{"compound": "In4GaAs5", "space_group": "Imm2", "method": "PET-OMat-S (machine-learned potential)", "cell volume V [Å³]": 568.4, "number of atoms in the cell": 20}
{"compound": "tetragonal Zr2N", "space_group": "P4_2/mnm", "method": "GGA-PBE", "cell volume V (Z = 2) [Å³]": 97.24, "volume per atom [Å³]": 16.21}
{"compound": "orthorhombic Ni2SnBi", "space_group": "Pmmn", "method": "r²SCAN", "cell volume V [Å³]": 144.2, "number of formula units Z": 2}
{"compound": "rhombohedral EuAg4Sb2", "space_group": "R-3m", "method": "r²SCAN", "cell volume V (hexagonal axes) [Å³]": 477.8, "number of atoms in the cell": 21}
{"compound": "triclinic C14H10N4O4", "space_group": "P-1", "method": "r2SCAN+D3(BJ)", "cell volume V (32 atoms) [Å³]": 323.9}
{"compound": "monoclinic Bi5SbS9", "space_group": "Cm", "method": "r2SCAN+D3(BJ)", "cell volume V [Å³]": 775.8, "number of formula units Z": 2}
{"compound": "rhombohedral sodium yttrium oxide", "space_group": "R-3m", "method": "MACE-MPA-0+D3(BJ) (machine-learned potential)", "cell volume V (hexagonal axes) [Å³]": 165.7, "number of atoms in the cell": 12}
{"compound": "cubic Ba4Be4Si19", "space_group": "P-43n", "method": "r²SCAN", "cell volume V [Å³]": 1071, "number of formula units Z": 2}
{"compound": "tetragonal BaPt4Si4", "space_group": "I4/m", "method": "r²SCAN", "cell volume V [Å³]": 332.9, "number of formula units Z": 2}
{"compound": "Li8PtO6", "space_group": "R-3", "method": "PET-MAD-S 1.6 (machine-learned potential)", "cell volume V (hexagonal axes) [Å³]": 375.9, "number of atoms in the cell": 45, "volume per atom [Å³]": 8.354}
{"compound": "Zr3TiSe8", "space_group": "Cmmm", "method": "MACE-MPA-0 (machine-learned potential)", "cell volume V [Å³]": 634.3, "number of atoms in the cell": 24, "volume per atom [Å³]": 26.43}
{"compound": "cubic indium germanate", "method": "HSE", "cell volume V (Z = 8) [Å³]": 917.8}
{"compound": "hexagonal La6FeBi2", "space_group": "P-62m", "method": "r²SCAN", "remark": "doubtful", "cell volume V [Å³]": 299.7, "number of atoms in the cell": 9}
{"compound": "Fe2MoO4", "space_group": "P4122", "method": "r2SCAN+U", "cell volume V [Å³]": 325.9, "number of formula units Z": 4}
{"compound": "tetragonal CaHfN2", "space_group": "I4_1/amd", "method": "GGA-PBEsol", "cell volume V [Å³]": 201.7, "number of atoms in the cell": 16, "volume per atom [Å³]": 12.60}
{"compound": "rhombohedral PbMgO3", "space_group": "R-3", "method": "r²SCAN", "cell volume V (hexagonal axes, Z = 6) [Å³]": 366.0}
{"compound": "AlIn3", "space_group": "Pm-3m", "method": "GGA-PBEsol", "cell volume V [Å³]": 94.30, "number of formula units Z": 1}
{"compound": "cubic Rb2CaPbBr6", "space_group": "Fm-3m", "method": "GGA-PBEsol", "cell volume V (40 atoms) [Å³]": 1523}
{"compound": "orthorhombic Cs2AgF4", "space_group": "Cmce", "method": "HSEsol", "cell volume V (Z = 4) [Å³]": 582.4}
{"compound": "trigonal CaBeNH", "space_group": "P3m1", "method": "PBEsol+D3(BJ)", "cell volume V (4 atoms) [Å³]": 38.63, "volume per atom [Å³]": 9.657}
{"compound": "rhombohedral Pb3Zn2Se2Te3", "space_group": "R3m", "method": "PET-OMat-S (machine-learned potential)", "cell volume V (hexagonal axes) [Å³]": 898.6, "number of atoms in the cell": 30}
{"compound": "monoclinic Nb2W2S5Te3", "space_group": "Cm", "method": "PBE+D3(BJ)", "cell volume V [Å³]": 490.4, "number of formula units Z": 2, "volume per atom [Å³]": 20.43}
{"compound": "rock-salt cesium chloride", "space_group": "Fm-3m", "method": "DFT-LDA", "cell volume V [Å³]": 304.3, "number of atoms in the cell": 8}
{"compound": "tetragonal Ca2Lu2O5", "space_group": "P4/mmm", "method": "HISS+SOC", "cell volume V [Å³]": 136.4, "number of atoms in the cell": 9}
{"compound": "orthorhombic In3Ga3NAs5", "space_group": "Pmm2", "method": "r2SCAN+SOC", "cell volume V [Å³]": 278.0, "number of formula units Z": 1}
{"compound": "triclinic C4H4Cl2", "space_group": "P-1", "method": "rVV10", "cell volume V (20 atoms) [Å³]": 258.2}
{"compound": "orthorhombic NaAuTe", "space_group": "Cmme", "method": "r²SCAN", "cell volume V [Å³]": 371.2, "number of atoms in the cell": 12}
{"compound": "monoclinic LiCu2TaSe3S", "space_group": "Cm", "method": "WC", "cell volume V [Å³]": 387.3, "number of formula units Z": 2}
{"compound": "D03-ordered triiron aluminide", "method": "PET-OMat-S (machine-learned potential)", "cell volume V [Å³]": 187.9, "number of atoms in the cell": 16}
{"compound": "monoclinic MgAg2TeSe4", "space_group": "P2/m", "method": "PET-OMAD-S (machine-learned potential)", "cell volume V [Å³]": 172.5, "number of formula units Z": 1}
{"compound": "rhombohedral NaF3", "space_group": "R-3m", "method": "r²SCAN", "cell volume V (hexagonal axes, Z = 3) [Å³]": 182.4}
{"compound": "orthorhombic RbLiO", "space_group": "Pnma", "method": "SevenNet-0 (machine-learned potential)", "cell volume V [Å³]": 216.2, "number of formula units Z": 4}